Y6InBiC2 [Fm-3m] by BEEF-vdW => density of states within about 0.4 eV of the Fermi level 0.467 states/eV per atom, highest zone-centre vibration of the computed cell 446.4 cm⁻¹
(021)-oriented Sc2Ti2O7 surface [C2/m] by r2SCAN meta-GGA => surface energy 1.12 J/m²
amorphous 45.2Al2O3–41.3SiO2–13.5Y2O3 (mol%) by a learned potential => density 3.162 g/cm³, number density 78.399 atoms/nm³, mean coordination of the cations 4.628
Mg3As2 [Ia-3], As vacancy, site 8a at 0 0 0 by DD-RSH-CAM => transition level above valence band (0/-1) 2.19 eV, transition level below conduction band (0/-1) 0.13 eV
KNd(CO3)2 [Pmn2_1] by r2SCAN meta-GGA => electron density of states mass 2.3 m_e, effective density of conduction states at 300 K 8.6e+19 per cm³, distance to the next conduction band 0.05 eV, hole mass 5.3 m_e, hole density of states mass 11 m_e, effective density of valence states at 300 K 9.5e+20 per cm³
ScSbSeTe2 [C2/m] by DFT-LDA => hole mass (harmonic mean over directions) 0.384 m_e
YbRe2O8 [P-3m1] by r²SCAN+rVV10 => layer electron affinity 4.65 eV, layer thickness between outermost nuclei 7.08 Å, layer strain when freed -2.1 %, layer spacing in the crystal 4.91 Å, shortest contact between layers 3.14 Å
CsSrNp2O7 [P4/mmm] by r2SCAN meta-GGA => net spin moment (with spin-orbit coupling) 0.83 μB per formula unit
Sc4PdNi2Cu [R-3m], Cu_Sc^{×} defect (next to 3 Cu, 4 Ni and 1 Pd), 32-atom cell, from the pure elements by r²SCAN+SOC => defect formation energy 1.32 eV
potassium pentavanadate [P31m] by DD-RSH-CAM => computed excess of the least direct gap over the band gap by DD-RSH-CAM 0.15 eV
Ca2Cu4Si3P [P4mm] by r2SCAN meta-GGA => states at the Fermi level per eV per atom of its element (Ca 3d) 0.21, states at the Fermi level per eV per atom of its element (Cu 3d) 0.12, states at the Fermi level per eV per atom of its element (Si 3p) 0.38, states at the Fermi level per eV per atom of its element (P 3p) 0.22
A-type lanthana, V_La defect by PBE0 => metastable transition level above valence band (-2/-3) 1.36 eV